{"compound": "GaAl2N3", "space_group": "Cc", "system": "N self-interstitial", "method": "HSE", "(+2/+1) CTL above the VBM [eV]": 0.38, "(+2/+1) CTL below the CBM [eV]": 4.19, "(+1/0) CTL above the VBM [eV]": 2.19, "(+1/0) CTL below the CBM [eV]": 2.37, "(0/-1) CTL above the VBM [eV]": 2.90, "(0/-1) CTL below the CBM [eV]": 1.67}
{"compound": "CuPdO2", "space_group": "Pmna", "method": "r2SCAN+U", "distance to the convex hull [meV per atom]": 0.0, "ρ_calc [g/cc]": 7.23}
{"compound": "Ruddlesden-Popper dibarium stannate", "space_group": "I4/mmm", "system": "temperature: 300", "method": "r2SCAN+rVV10", "LTC in the direction of easiest heat flow at 300 K from the phonon Boltzmann equation at the r2SCAN level [W/mK]": 7.22, "lattice contribution to the thermal conductivity at 300 K (directional average, single isotope per element, r2SCAN + BTE) [W/mK]": 6.65, "proportion of heat-carrying phonon scattering due to four-phonon interactions in an r2SCAN BTE calculation at 300 K [%]": 8.0, "cutoff MFP giving half of the total lattice thermal conductivity at 300 K by the BTE with the r2SCAN meta-GGA [nm]": 48.7, "lattice thermal conductivity along the a axis at 300 K from the Boltzmann transport equation with r2SCAN [W/mK]": 7.22, "component of the lattice thermal conductivity tensor along b at 300 K (DFT-r2SCAN, BTE) [W/mK]": 7.22}
{"compound": "RuPt4NiSi4", "space_group": "Amm2", "system": "uniaxial strain ∥ [100]: +0.5%", "method": "PET-OMat-S (machine-learned potential)", "strain energy per atom [meV per atom]": 0.243, "uniaxial stress (+ tensile, − compressive) [GPa]": 1.045}
{"compound": "InPu2F8", "space_group": "Cm", "method": "HSE", "calculated Eg^dir [eV]": 0.31}
{"compound": "AgIn5", "space_group": "Cmmm", "method": "r²SCAN", "resistivity–mean free path product along the worst axis [×10⁻¹⁶ Ω m²]": 8.66}
{"compound": "C6H16B2Cl4N2", "space_group": "P-1", "method": "r2SCAN+D3(BJ)-ATM", "electron effective mass m* [m₀]": 1.07}
{"compound": "Hf3Pd2CuZn3", "space_group": "P-62m", "method": "r²SCAN", "N(EF) with SOC [per eV per atom]": 0.69}
{"compound": "lepidocrocite (iron(III) oxide-hydroxide)", "space_group": "Cmc2_1", "method": "r2SCAN+U", "shear modulus G [GPa]": 51, "Young's modulus (Y) [GPa]": 130}
{"compound": "LaAl3AmO7", "space_group": "P2_1", "method": "r²SCAN", "cell volume per atom [Å³ per atom]": 14}
{"compound": "La3ZnO", "space_group": "Cmcm", "system": "(130) surface", "method": "r²SCAN", "surface energy γ [J/m2]": 0.8}
{"compound": "Cs2Al2O(AsO4)2", "space_group": "P-1", "method": "r²SCAN", "per-axis rms displacement of Cs atoms from equilibrium at 298 K [Å]": 0.152, "per-axis rms displacement of Al atoms from equilibrium at 298 K [Å]": 0.102, "per-axis rms displacement of As atoms from equilibrium at 298 K [Å]": 0.100, "per-axis rms displacement of O atoms from equilibrium at 298 K [Å]": 0.140}